Calculated properties

With PBE, we obtain for cubic IrPt in Pm-3m a volume of the unit cell (Z = 1) of 30.72 Å³. With PBEsol, we obtain for MgTi2Rh3 in P4/mmm a volume of the unit cell (6 atoms) of 87.35 Å³. With PBEsol, we obtain for tetragonal Mg2Ir5CoB2 in P4/mbm a volume of the unit cell (20 atoms) of 251.3 Å³. Calculations on tetragonal GaAlSb2 in P-4m2 with LDA yield a unit cell volume of 112.4 Å³ and a number of formula units Z of 1. With PBEsol, we obtain for rhombohedral HfTa2TiSi4 in R3m a volume of the unit cell (hexagonal axes, 24 atoms) of 406.4 Å³. With MACE-MPA-0 (machine-learned potential), we obtain for triclinic Zr3TiTa6Si8 in P1 a unit cell volume of 298.5 Å³ and a number of formula units Z of 1. Calculations on Ta2IrAl5 in C2/m with PET-OMat-S (machine-learned potential) yield a volume of the unit cell (16 atoms) of 257.4 Å³. Calculations on trigonal W2Ag in P-3m1 with EAM (force field) yield a unit cell volume of 50.92 Å³, a number of formula units Z of 1 and a volume per atom of 16.97 Å³. With PBEsol, we obtain for orthorhombic GeSiO4 in Pmn21 a volume of the unit cell of 104.5 Å³ and a number of formula units Z of 2. With MACE-MPA-0 (machine-learned potential), we obtain for Y2MgSe4 in Fd-3m a volume of the conventional unit cell of 1612 Å³ and a number of formula units Z of 8. With SevenNet-0 (machine-learned potential), we obtain for cubic ZnCd3O4 in P-43m a unit cell volume of 126.2 Å³ and a number of formula units Z of 1. With HSE06, we obtain for rhombohedral KLiLu2O4 in R3m a volume of the conventional unit cell (hexagonal axes, 24 atoms) of 336.5 Å³. Calculations on orthorhombic Fe5O6 in Cmc21 with r2SCAN+U yield a cell volume (44 atoms) of 449.2 Å³ and a volume per atom of 10.21 Å³. With PBEsol, we obtain for triclinic Si6CSn4Ge in P1 a unit cell volume (12 atoms) of 266.8 Å³. Calculations on tetragonal Hf4CuAg3Ge8 in I-42m with PBEsol yield a volume of the unit cell of 543.1 Å³, a number of atoms in the cell of 32 and a volume per atom of 16.97 Å³. With r2SCAN, we obtain for monoclinic Ti6VMnC8 in P2/m a cell volume (16 atoms) of 156.5 Å³ and a volume per atom of 9.780 Å³. Calculations on rhombohedral PbB2HfO6 in R-3 with MACE-MPA-0 (machine-learned potential) yield a unit cell volume (hexagonal axes, Z = 3) of 378.8 Å³. Calculations on cubic KLi3O2 in Pn-3m with MACE-MPA-0 (machine-learned potential) yield a volume of the conventional unit cell of 158.8 Å³ and a number of formula units Z of 2. With PBE, we obtain for tetragonal Na2HgI4 in I-4 a volume of the conventional unit cell (Z = 2) of 654.6 Å³. With PBE, we obtain for zinc-blende HfN a volume of the conventional unit cell (8 atoms) of 119.4 Å³. Calculations on Co3Al2O6 in C2/m with r2SCAN+U yield a conventional cell volume of 209.7 Å³ and a number of atoms in the cell of 22. Calculations on rhombohedral CuInI4 in R-3m with PBE+D3(BJ) yield a volume of the unit cell (hexagonal axes, 36 atoms) of 1136 Å³. Calculations on Ta3TiMo2Pt2 in I4mm with mBEEF yield a cell volume V (16 atoms) of 255.5 Å³. With MEAM (force field), we obtain for orthorhombic PtNi2 in Immm a cell volume of 73.72 Å³ and a number of formula units Z of 2.